Computed values

compound & method & modulus of rigidity [GPa] & Young's modulus of elasticity [GPa] \\
\hline
kesterite CZTSe & r2SCAN & 27 & 71 \\